| Formula | Space group | Theory | Remark | Magnetic moment [μB/formula unit] |
|---|---|---|---|---|
| Ag4W9S18I4 | C2 | r2SCAN+rVV10 | - | 0.00 |
| Ba2BiNbO6 | R-3 | r2SCAN meta-GGA | - | 0.00 |
| CaCu3Si4O12 | Im-3 | HSE06 hybrid DFT | - | 3.0 |
| RaAc2Mn2O7 | I4/mmm | r2SCAN+U | - | 8.00 |
| AuNbSbTe4 | Amm2 | r2SCAN+rVV10 | - | 0.00 |
| AlVO4 | P-1 | r2SCAN+rVV10 | - | 0.00 |
| Fe6SiGe2 | P-62m | WC | - | 12.04 |
| Ba3CaGa4 | C2/m | r2SCAN meta-GGA | - | 0.42 |
| CaTiSiO5 | C2/c | PBE0 | - | 0.00 |
| Mn2GeIn | P4/mmm | r2SCAN meta-GGA | another spin order may be lower | 5.44 |
| Mo2S5 | C2 | r2SCAN+rVV10 | - | 0.00 |
| PrRh2Si2 | I4/mmm | DFT (PBEsol) | other calculations of this phase find no net moment | 2.06 |
| Fe5CoPd2Pt2 | Pmm2 | HSE06 hybrid DFT | another spin order may be lower | 19.78 |
| Rh6AuGe3As | P-6m2 | r2SCAN meta-GGA | - | 0.00 |
| Ga3Sb2P | Cc | r2SCAN+rVV10 | - | 0.00 |
| InSnO2 | R-3m | r2SCAN meta-GGA | - | 0.00 |
| La3NpO8 | Cmcm | r2SCAN meta-GGA | - | 0.00 |
| MnCo4Ni3 | P-4m2 | DFT (PBE) | another spin order may be lower | 11.32 |
| SrCoMn2O6 | C2/m | r2SCAN meta-GGA | another spin order may be lower | 7.0 |
| BiCuF6 | C2/m | r2SCAN+U+rVV10 | - | 0.00 |
| Cs2AgGaF6 | Fm-3m | HSE06+D3 | - | 0.00 |
| Zr2Mn3Bi | P63/mmc | r2SCAN meta-GGA | - | 0.00 |
| CuHgTeBr | Pmma | HSE06+D3 | - | 0.00 |
| RuIr2Co2 | P-3m1 | PBEsol+SOC | other calculations of this phase find no net moment | 3.23 |